Computed values

InV4MgN2 [P-6m2, hexagonal] by DFT (PBEsol) → ΔH_f -0.7 eV/atom
GaInTeSe [P3m1, trigonal] by hybrid DFT (HSE06) → theoretical band gap 0.5 eV